MgHgTe2 [I-42d] was studied in r2SCAN+rVV10, where its average on-site harmonic force constant for magnesium equals 80 N/m, its average on-site harmonic force constant for mercury equals 62 N/m and its average on-site harmonic force constant for tellurium equals 99 N/m.